Simulation summary

formula	symmetry	theory	result
Tl3LaSb2Te6	C2/m	r²SCAN+rVV10	mean net atomic charge of Tl from Bader analysis 0.45 e; mean net atomic charge of La from Bader analysis 1.71 e; mean net atomic charge of Sb from Bader analysis 0.68 e; mean net atomic charge of Te from Bader analysis -0.74 e
Ta2Ru5ZnB2	P4/mbm	DFT-r2SCAN	mean net atomic charge of Ta from Bader analysis 1.48 e; mean net atomic charge of Ru from Bader analysis -0.53 e; mean net atomic charge of Zn from Bader analysis 0.22 e; mean net atomic charge of B from Bader analysis -0.26 e
Pd8Ga2Sb	C2/m	DFT-r2SCAN	mean net atomic charge of Pd from Bader analysis -0.25 e; mean net atomic charge of Ga from Bader analysis 0.68 e; mean net atomic charge of Sb from Bader analysis 0.61 e
GdNiIn2	Cmcm	DFT-r2SCAN	mean net atomic charge of Gd from Bader analysis 1.44 e; mean net atomic charge of Ni from Bader analysis -0.84 e; mean net atomic charge of In from Bader analysis -0.30 e
CaFe2Al9	P6/mmm	DFT-r2SCAN	mean net atomic charge of Ca from Bader analysis 1.40 e; mean net atomic charge of Fe from Bader analysis -4.90 e; mean net atomic charge of Al from Bader analysis 0.93 e
Ba5Sn3	I4/mcm	DFT-r2SCAN	mean net atomic charge of Ba from Bader analysis 1.13 e; mean net atomic charge of Sn from Bader analysis -1.89 e
Sb2TeS2	R-3m	r²SCAN+rVV10	mean net atomic charge of Sb from Bader analysis 1.03 e; mean net atomic charge of Te from Bader analysis -0.54 e; mean net atomic charge of S from Bader analysis -0.76 e
ZrTi5Al3	P6_3/mcm	DFT-r2SCAN	mean net atomic charge of Zr from Bader analysis 0.66 e; mean net atomic charge of Ti from Bader analysis 0.69 e; mean net atomic charge of Al from Bader analysis -1.37 e
C22H34O4	P-1	r²SCAN+rVV10	mean net atomic charge of C from Bader analysis 0.13 e; mean net atomic charge of H from Bader analysis 0.05 e; mean net atomic charge of O from Bader analysis -1.13 e
Am3Bi	P6_3/mmc	r²SCAN+rVV10	mean net atomic charge of Am from Bader analysis 0.49 e; mean net atomic charge of Bi from Bader analysis -1.48 e
LaFeSb2	Pmma	DFT-r2SCAN	mean net atomic charge of La from Bader analysis 1.50 e; mean net atomic charge of Fe from Bader analysis 0.24 e; mean net atomic charge of Sb from Bader analysis -0.87 e
Na3ZnH5	I4/mcm	DFT-r2SCAN	mean net atomic charge of Na from Bader analysis 0.86 e; mean net atomic charge of Zn from Bader analysis 0.54 e; mean net atomic charge of H from Bader analysis -0.62 e